DFT results

WO(PO4) (space group No. 33)
functional: r2SCAN+U
effective density of states in the valence band at 300 K: 2.1e+20 per cm³
VB1–VB2 splitting in the spin channel of the VBM: 0.00 eV
energy spacing ΔE between the α- and β-spin valence-band tops: 2.05 eV